Formula; Symmetry; Functional; Result
tetragonal lanthanum titanium scandium oxide La2TiScO6; P4/mmm; SevenNet-0 (machine-learned potential); volume of the conventional unit cell (10 atoms) 128.9 Å³
tetragonal intermetallic La2Y4LiAg5; I4/mmm; DFT-PBEsol; "cell volume V 580.1 Å³; number of formula units Z 2; volume per atom 24.17 Å³"
Pd2Ag7; P-62m; EAM (force field); "cell volume V 150.7 Å³; number of formula units Z 1"
hexagonal scandium ruthenium gallium germanide Sc3RuGa3Ge2; P-62m; DFT-PBEsol; cell volume V (Z = 1) 152.7 Å³
hexagonal molybdenum arsenide MoAs; P-6m2; MACE-MPA-0 (machine-learned potential); "unit cell volume 31.95 Å³; number of atoms in the cell 2"
orthorhombic Ti3GeO8; C222; PET-MAD-S 1.6 (machine-learned potential); volume of the unit cell (Z = 2) 267.4 Å³
Sn3SeTe2; P-3m1; PET-OMAD-S (machine-learned potential); "unit cell volume 176.0 Å³; number of formula units Z 1"
tetragonal Pb2TeSe; P4/mmm; LAK; "cell volume 138.2 Å³; number of formula units Z 1"
rhombohedral Sb; R-3m; PET-OMat-S (machine-learned potential); "cell volume (hexagonal axes) 192.2 Å³; number of atoms in the cell 6; volume per atom 32.04 Å³"
tetragonal intermetallic HfTi2Zn3; P4/mmm; DFT (r2SCAN); "unit cell volume 96.08 Å³; number of formula units Z 1"
orthorhombic Nb2CN; Imma; DFT (r2SCAN); "unit-cell volume 353.4 Å³; number of atoms in the cell 32"
Pb5Se3Te2; C2/m; PET-MAD-S 1.6 (machine-learned potential); "cell volume V 635.6 Å³; number of formula units Z 2"
cubic barium zirconium oxide Ba6ZrO8; Fm-3m; r²SCAN+D3(BJ); "cell volume 1238 Å³; number of formula units Z 4"
orthorhombic Ca2PF; Pmmn; DFT (LDA); "volume of the conventional unit cell 160.6 Å³; number of atoms in the cell 8; volume per atom 20.08 Å³"
tetragonal Ti4GeSi7; P4mm; DFT-PBEsol; "unit cell volume 169.8 Å³; number of formula units Z 1; volume per atom 14.15 Å³"
CoNiSi; F-43m; DFT-PBEsol; "unit cell volume 148.0 Å³; number of formula units Z 4"